{"compound": "ScPSe2S2", "space_group": "No. 2", "system": "hole-type charge carriers", "method": "HSE06 + SOC", "maximum power factor divided by relaxation time at 300 K [×10¹⁰ W/(m K² s)]": 16, "maximum power factor divided by relaxation time at 600 K [×10¹⁰ W/(m K² s)]": 34, "maximum power factor divided by relaxation time at 900 K [×10¹⁰ W/(m K² s)]": 46}
{"compound": "SnY4GeN2", "space_group": "No. 187", "method": "r²SCAN", "Vzz at the N nucleus [×10²¹ V/m²]": 0.12, "N quadrupolar asymmetry parameter ηQ": 0.00, "N quadrupolar coupling constant CQ (absolute value) [MHz]": 0.059, "N NQR frequency ν_NQR (highest line) [MHz]": 0.044}